Simulation summary

MEAM (force field) run on monoclinic nickel monoaluminide (NiAl) [#12] (remark: doubtful: it relaxed to a cell whose proportions differ from the given one's by over 8%) finished: unit cell volume = 99.16 Å³, number of formula units Z = 4, volume per atom = 12.39 Å³
PET-OMAD-S+D3(BJ) (machine-learned potential) run on trigonal MgSrPCl [#156] finished: unit cell volume = 100.7 Å³, number of formula units Z = 1
r2SCAN meta-GGA run on IrAsSe [P213] finished: cell volume V = 213.1 Å³, number of formula units Z = 4
r2SCAN meta-GGA run on orthorhombic Zn5MgY6 [#71] finished: unit cell volume (24 atoms) = 559.9 Å³, volume per atom = 23.33 Å³